[MACE-MPA-0 (machine-learned potential)] α″-Fe8N: unit cell volume = 200.3 Å³, number of atoms in the cell = 18
[r²SCAN+rVV10] B1 N5 Sr2 (R-3m, No. 166): conventional cell volume (hexagonal axes) = 429.4 Å³, number of atoms in the cell = 24
[r²SCAN] As4 P1 Ta4 V1 (P6_3/mmc, No. 194): unit-cell volume (Z = 2) = 337.2 Å³, volume per atom = 16.86 Å³
[r²SCAN+rVV10] Au4 Lu1 (I4/m, No. 87): unit-cell volume = 182.1 Å³, number of formula units Z = 2
[r²SCAN+rVV10] Cs3 Np1 Rb2 S6 (C2/m, No. 12): unit cell volume (Z = 2) = 809.0 Å³
[GGA-PBE] C1 O2 (R32, No. 155): volume of the unit cell (hexagonal axes) = 253.5 Å³, number of atoms in the cell = 27, volume per atom = 9.390 Å³
[r²SCAN] RbPtAg (Pc): volume of the conventional unit cell (6 atoms) = 155.8 Å³
[r²SCAN+rVV10] CrB-type LaGa: cell volume = 220.5 Å³, number of formula units Z = 4, volume per atom = 27.56 Å³
[r²SCAN] Al1 W1 (I4_1/amd, No. 141): volume of the unit cell = 243.7 Å³, number of formula units Z = 8
[r²SCAN+rVV10] KAgBaCl4 (P21/m): volume of the conventional unit cell = 402.2 Å³, number of atoms in the cell = 14
[GGA-PBEsol] Au2 Zr1 (I4/mmm, No. 139): volume of the unit cell (6 atoms) = 109.3 Å³, volume per atom = 18.22 Å³
[MACE-MPA-0 (machine-learned potential)] Ga1 La1 Sn1 Y1 (Amm2, No. 38): unit cell volume = 224.2 Å³, number of atoms in the cell = 8, volume per atom = 28.03 Å³